When cubic RbZnF3 is calculated with LDA+U, the unit cell volume (5 atoms) is 62.94 Å³ and the volume per atom is 12.59 Å³.
When HfCl4 (P2/c) is calculated with PBE+D3(BJ), the cell volume is 272.8 Å³ and the number of formula units Z is 2.
We ran PBE+U on GdPb2Sn3 (P-421m) and found that its unit cell volume (Z = 2) is 507.6 Å³ and its volume per atom is 42.30 Å³.
We ran DFT-PBEsol on B2Al3N4P (I-4m2) and found that its unit-cell volume (Z = 2) is 195.5 Å³.
When Hf2ZrVN4 (Pmmm) is calculated with DFT-PBEsol, the unit cell volume is 87.22 Å³ and the number of formula units Z is 1.
We ran r²SCAN+D3(BJ) on Hf2Te5Se (Pm) and found that its unit cell volume (8 atoms) is 226.1 Å³.
We ran revPBE on face-centered cubic Pb and found that its cell volume V is 131.8 Å³ and its number of atoms in the cell is 4.
We ran DFT-r2SCAN on Ba23Pt11Au2O36 (Pm) and found that its cell volume V is 1279 Å³ and its number of atoms in the cell is 72.
When Y2SnN (R-3m) is calculated with r²SCAN+D3(BJ), the unit-cell volume (hexagonal axes) is 245.9 Å³ and the number of formula units Z is 3.
We ran DFT-r2SCAN on CaCuBi (P63/mmc) and found that its unit-cell volume (6 atoms) is 149.0 Å³ and its volume per atom is 24.84 Å³.
We ran DFT-r2SCAN on SnSe (P42/mmc) and found that its volume of the conventional unit cell is 120.9 Å³, its number of atoms in the cell is 4 and its volume per atom is 30.21 Å³.
We ran DFT-PBEsol on ZnO (F-43m) and found that its cell volume V is 94.04 Å³, its number of formula units Z is 4 and its volume per atom is 11.76 Å³.
When Fe2Co2PtNi (P-3m1) is calculated with MACE-MPA-0 (machine-learned potential), the cell volume (6 atoms) is 73.83 Å³ and the volume per atom is 12.30 Å³.
We ran DFT-r2SCAN on Er2CoGa8 (P4/mmm) and found that its cell volume V (11 atoms) is 190.5 Å³ and its volume per atom is 17.32 Å³.
When Rb6Cl2I3Br (C2) is calculated with MACE-MPA-0 (machine-learned potential), the unit cell volume is 1079 Å³, the number of formula units Z is 2 and the volume per atom is 44.96 Å³.
When In2S2Se (R-3m) is calculated with HSE06+D3, the unit-cell volume (hexagonal axes, Z = 3) is 353.8 Å³.
We ran r²SCAN+U on CrMoF7 (C2/c) and found that its cell volume is 540.0 Å³ and its number of formula units Z is 4.
When RbZnScN2 (P-4m2) is calculated with DFT-r2SCAN, the volume of the unit cell is 94.73 Å³ and the number of formula units Z is 1.
We ran DFT-PBEsol on Hf2TiGeO8 (P2) and found that its unit cell volume (12 atoms) is 149.9 Å³ and its volume per atom is 12.49 Å³.
We ran DFT-r2SCAN on In4BNSb4 (R3m) and found that its conventional cell volume (hexagonal axes, 30 atoms) is 822.9 Å³.
We ran PET-OMat-S (machine-learned potential) on Ag6Cl5I (Cmmm) and found that its unit cell volume (Z = 2) is 559.6 Å³.
When K2PbMgI6 (R3) is calculated with r²SCAN+rVV10, the unit-cell volume (hexagonal axes) is 1276 Å³ and the number of atoms in the cell is 30.
When TaIrCu (Imm2) is calculated with DFT-r2SCAN, the unit cell volume is 87.21 Å³ and the number of formula units Z is 2.
We ran PBE0 on Rb2ZrF6 (P-3m1) and found that its volume of the unit cell is 162.8 Å³ and its number of formula units Z is 1.